DFT results

formula, symmetry, system, expt., method, remark, result
rhombohedral Y8GeAs4S3, R-3m, -, -, DFT-r2SCAN, -, CIELAB lightness L* 59; CIE 1976 a* coordinate 3; CIELAB b* -5; C* value in CIELAB color space 6
monoclinic CoTi(SO4)3, Cc, -, -, r2SCAN+U, -, cobalt 3d occupation number per atom 7.1; VBM-referenced center of mass of the occupied Co 3d partial DOS -2.15 eV; titanium 3d occupation number per atom 1.9; VBM-referenced center of mass of the occupied Ti 3d partial DOS -4.92 eV; sulfur 3p occupation number per atom 1.2; VBM-referenced center of mass of the occupied S 3p partial DOS -6.98 eV
chalcopyrite ZnSnN2 (110) surface, I-42d, thickness t = 8.4 Å, -, HSE12, -, computed energy band gap 1.77 eV
orthorhombic TaRu3, Pnma, -, -, DFT-r2SCAN, -, unscreened Drude plasma energy 3.96 eV; lowest bare plasma energy over all polarisations 3.12 eV; ħω of the lowest plasmon 10.98 eV; negative of the ratio of the real to the imaginary part of the permittivity at 633 nm 0.03; αs (opaque sample) 31 %; daylight transmittance of a 10 nm film 10 %
Sc4AsTe2Se, P2/m, -, -, DFT-r2SCAN, -, CIELAB lightness L* 59; CIE 1976 a* coordinate 2; CIELAB b* 2; C* value in CIELAB color space 3
tetragonal Sc2Mg2Ti, I4/mmm, -, -, DFT-r2SCAN, -, site magnetic moment (max.) 1.11 μ_B; saturation magnetic polarisation Js 0.00 T; absolute value of the spin polarization at EF 0.00 %; E(lowest non-FM order) − E(FM) -110 meV per magnetic atom
rhombohedral Ti4C3Sn, R-3m, -, -, DFT-PBEsol, -, density of states within about 0.2 eV of the Fermi energy 0.411 states/eV per atom
Rh4Ni2AlIn5, I4/mmm, -, -, DFT-r2SCAN, -, density of states within about 0.4 eV of the Fermi energy 0.424 states/eV per atom
tetragonal AlAsO4, I-4, -, "AlAsO4 (trigonal, P3121): bulk modulus = 36 GPa", DFT-r2SCAN, -, computed logarithmic volume derivative of the minimum direct bandgap -2.30 eV; hydrostatic bulk modulus 22.2 GPa
monoclinic K2ZnAt4O12·2H2O, C2, -, -, DFT-r2SCAN, -, oxygen 2p occupation number per atom 5.0; VBM-referenced center of mass of the occupied O 2p partial DOS -2.22 eV; hydrogen 1s occupation number per atom 0.3; VBM-referenced center of mass of the occupied H 1s partial DOS -7.40 eV
4H-SiC, P6_3mc, V_{Si}-H_{i} complex, -, DFT-HSE06, v_Si–H_i can rearrange into a lower defect; v_Si(-4) may not be converged; v_Si can rearrange into a lower defect, "complex binding energy (Fermi energy at the conduction band edge, isolated defects minus complex) 3.15 eV"
Ruddlesden–Popper Ba3Zr2O7, -, point defect V_{Zr}, -, r2SCAN with HSE06 band edges, further charges may be stable, number of unpaired electrons in the 0 charge state 0.00; number of unpaired electrons in the -3 charge state 1; number of unpaired electrons in the -4 charge state 0.00
orthorhombic Nb6VMo5, Immm, -, -, DFT-r2SCAN, -, Vzz(V) 0.49 ×10²¹ V/m²; quadrupole asymmetry parameter for vanadium 0.37; magnitude of CQ(V) 0.615 MHz; highest-frequency V NQR line 0.130 MHz
orthorhombic K5GaO4, Pmmn, -, -, DFT-r2SCAN, -, computed energy band gap 2.41 eV
monoclinic BaTe4O9, C2/c, -, -, DFT-HSE06, -, computed energy band gap 4.30 eV
Sc2TaNbO8, Pnc2, at 12 GPa, -, DFT-PBEsol, doubtful, mh* (harmonic average over directions) 0.864 m0